DFT results

According to r2SCAN, ZrMn4As2 (space group P42/mnm) has an As 4p orbital occupancy per atom of 4.0 and an occupied As 4p band center relative to the Fermi level of -5.02 eV.
According to HSE06 with spin-orbit coupling, Cd₃O₂S (space group Cc) has a difference between the direct and fundamental band gaps (HSE06+SOC) of 0.00 eV and a decrease in the HSE06 bandgap on including SOC of 0.00 eV.
According to r2SCAN, NiZrHfS₄ (space group Cm) (ε_biax = +2% in the (001) plane, all other strains zero) has a lowest optical phonon frequency at Γ (imaginary shown as negative) of 92.07 1/cm.
At the r²SCAN+rVV10 level, SnGa₂Cl₈ (space group C2/m) shows a m*h (10° off [101]) of 2.8 m0, a m*h (24° off [101̄]) of 3.3 m0 and an effective mass of holes in the b direction of 9.9 m0.
According to r²SCAN+rVV10, CeK₂I₆ (space group R3̄) has an energy above the hull (EAH) of 44 meV per atom, an E_coh of 3.13 eV/atom, a density ρ of 4.13 g/cm3 and a spin-orbit-corrected formation energy per atom of -1.465 eV/atom.
At the vdW-DF2 level, C15 Fe₂Y shows a total magnetic moment per atom of 1.1 μB/atom. Measurements on it find a saturation moment per atom of 0.967 μB (0 K).
At the r2SCAN level, Fe₃Al (triiron aluminide) (space group P2/m) shows an iron 3d density of states at the Fermi energy per eV per iron atom of 0.43 and an aluminum 3p density of states at the Fermi energy per eV per aluminum atom of 0.20.
According to r2SCAN, SnGaNi₁₄ (space group P4/mmm) has a d(log moment)/d(log volume) of 0.82 and a bulk modulus of 202 GPa.